Calculated properties

Task: estimate the r2SCAN+rVV10 result for monoclinic Ba$_4$RhSe (space group C2/m).
Answer: volume 45.8 Å³ per atom

Task: estimate the r2SCAN+rVV10 result for cubic TiH (space group F$\bar{4}$3m).
Answer: density 4.05 g/cm³, energy above competing phases 73 meV/atom, cohesive energy 3.99 eV/atom and states at Fermi level 0.76 per eV per atom

Q: What does DFT (r2SCAN) give for cubic PrB$_{12}$ (space group Fm$\bar{3}$m)?
A: The shear modulus is 210 GPa and the Young's modulus is 478 GPa.

Task: estimate the r2SCAN+rVV10 result for monoclinic K$_3$Ac$_2$PuSe$_6$ (space group C2/m).
Answer: nearest neighbours (Pu–Se) 2.97 Å, nearest neighbours (Ac–Se) 3.10 Å and nearest neighbours (K–Se) 3.30 Å

Task: estimate the r2SCAN+rVV10 result for rhombohedral CsRb$_3$Hg$_4$Br$_{12}$ (space group R32).
Answer: quadrupole coupling size (Rb) 3.44 MHz and highest NQR line (Rb) 1.85 MHz

Task: estimate the optB88-vdW result for 2H-LiTaS$_2$.
Answer: volume 15.8 Å³ per atom

Q: What does r2SCAN+rVV10 give for La8Ga7Si9 (space group P-6m2)?
A: The width of the hyperbolic range of photon energy is 0.00 eV, the chroma C* is 10, the lightness L* is 75, the redness a* is 4, the yellowness b* is 9 and the least plasma energy over polarisations is 2.53 eV.

Q: What does DFT (r2SCAN) give for monoclinic LaSbF$_8$ (space group P2$_1$/m)?
A: The mean Bader charge (La) is 2.40 e, the mean Bader charge (Sb) is 3.42 e and the mean Bader charge (F) is -0.73 e.

Q: What does DFT (r2SCAN) give for trigonal Hg$_2$SeS (space group P3$_2$21)?
A: The shear modulus is 11 GPa and the Young's modulus is 26 GPa.

Q: What does DFT (r2SCAN) give for Ti4PtIn (space group C2/m)?
A: The absorption of a small sphere in water (400 to 700 nm) is 15 μm²/μm³ and the absorption of a small sphere in water (700 to 1350 nm) is 4.4 μm²/μm³.

Q: What does DFT (r2SCAN) give for Mg2RuGa6 (space group P-3m1)?
A: The interband ε2 (3 eV) is 22 and the interband ε2 (5 eV) is 8.1.

Q: What does r2SCAN+rVV10 with HSE06 band edges give for the point defect V$_\text{Cu}$ in chalcopyrite CuGaTe$_2$ (space group I$\bar{4}$2d)?
A: The transition level above valence band (0/-1) is 0.03 eV.

Q: What does DFT (r2SCAN) give for the (001) facet of orthorhombic SrMgSi (space group Pnma) (Sr-terminated, with Si beneath)?
A: The surface energy is 0.80 J/m².

Task: estimate the DFT (r2SCAN) result for tetragonal Li$_2$Ti$_2$CoRhSi$_2$ (space group P$\bar{4}$m2).
Answer: energy above hull 7 meV/atom, cohesive energy 4.71 eV/atom and density 5.51 g/cm³

Task: estimate the DFT (r2SCAN) result for orthorhombic BaLaMg$_6$ (space group Amm2).
Answer: wavelength (dip in reflectance) 410 nm and reflectance (dip in reflectance) 51 %

Task: estimate the DFT (r2SCAN) result for orthorhombic Sc$_4$Pt$_7$Si$_2$ (space group Pbam).
Answer: resistivity times mean free path along worst axis 89.9 ×10⁻¹⁶ Ω m²

Task: estimate the hybrid DFT (HSE06) result for the Li$_\text{Zn}$–N$_\text{O}$ center in monoclinic InGaZnO$_4$ (space group P2/m) (ordered alloy structure).
Answer: metastable transition level above valence band (+3/+2) 1.58 eV, metastable transition level below conduction band (+3/+2) 1.40 eV, metastable transition level above valence band (+2/+1) 0.95 eV, metastable transition level below conduction band (+2/+1) 2.03 eV, metastable transition level above valence band (+1/0) 1.57 eV and metastable transition level below conduction band (+1/0) 1.42 eV

Q: What does DFT (r2SCAN) give for tetragonal VWN (space group P4/nmm)?
A: The mean Bader basin volume (V) is 8.1 Å³, the mean Bader basin volume (W) is 15.7 Å³ and the mean Bader basin volume (N) is 9.5 Å³.

Q: What does r2SCAN with HSE06 band edges give for Er on Sr's site in SrGa2As2O7 (space group R32) (in the growth that favours it most) (remark: The perfect crystal gains by a distortion that a defect or a carrier set off in another calculation, so it is probably unstable at 0 K, and these numbers are for the undistorted form)?
A: The formation energy with Fermi level in mid gap is 2.40 eV.

Q: What does SOGGA give for stannite Cu$_2$CdSnSe$_4$ (space group I$\bar{4}$2m) (applied [100]–[001] shear of +4.5%)?
A: The energy relative to the unstrained cell is 4.292 meV/atom and the shear stress is 1.299 GPa.

Task: estimate the DFT (r2SCAN) result for V2CAs (space group P63/mmc).
Answer: rms displacement along one axis at 0 K (V) 0.038 Å, rms displacement along one axis at 0 K (C) 0.051 Å and rms displacement along one axis at 0 K (As) 0.035 Å

Task: estimate the r2SCAN with HSE06 band edges result for the point defect Mo$_\text{As}$ in monoclinic AuAsO$_4$ (space group C2/c) (chemical potentials set by the host's decomposition products).
Answer: formation energy with Fermi level in mid gap 1.15 eV

Q: What does DFT (r2SCAN) give for orthorhombic YAlGe (space group Cmcm)?
A: The electrons per atom (filled shells, Ge 4p) is 3.0 and the band centre from the Fermi level (filled shells, Ge 4p) is -2.95 eV.

Q: What does r2SCAN with hybrid band edges give for the gallium nitride–Si$_{0.7}$Ta$_{0.3}$O$_{2.15}$ interface (remark: a learned potential made the glass; this method failed a lab check: barrier for electrons)?
A: The electron barrier is 2.60 eV.

Q: What does DFT (r2SCAN) give for tetragonal Fe$_{10}$GaAl$_5$ (space group I422)?
A: The electrons per atom (filled shells, Fe 3d) is 6.8, the band centre from the Fermi level (filled shells, Fe 3d) is -2.66 eV, the electrons per atom (filled shells, Ga 4s) is 1.1, the band centre from the Fermi level (filled shells, Ga 4s) is -7.81 eV, the electrons per atom (filled shells, Ga 4p) is 2.8 and the band centre from the Fermi level (filled shells, Ga 4p) is -3.99 eV.

Q: What does DFT (r2SCAN) give for tetragonal HfMoN (space group P4/nmm)?
A: The interband ε2 (3 eV) is 17 and the interband ε2 (5 eV) is 12.

Q: What does DFT (PBEsol) give for Sc6FeZn5 (space group Immm)?
A: The volume is 17.3 Å³ per atom.

Task: estimate the DFT (r2SCAN) result for orthorhombic ScHfGe$_4$ (space group Amm2).
Answer: bulk modulus 101 GPa

Task: estimate the hybrid DFT (HSE06) result for cubic Er$_2$MgS$_4$ (space group Fd$\bar{3}$m) (remark: 4f levels left out).
Answer: computed band gap 2.79 eV
Experiment gives Er2MgS4 (monoclinic) a band gap of 2.38 eV (single crystal).

Q: What does DFT (r2SCAN) give for the (10-1) surface of ScSbO4 (space group P21/c)?
A: The surface energy is 1.38 J/m².

Q: What does r2SCAN+rVV10 give for monoclinic CsAgYBr$_5$ (space group C2/c)?
A: The field gradient Vzz (Y) is 2.67 ×10²¹ V/m² and the field gradient's asymmetry (Y) is 0.75.

Task: estimate the DFT (r2SCAN) result for trigonal Ag$_2$PdF$_6$ (space group P$\bar{3}$1m).
Answer: bulk modulus 76 GPa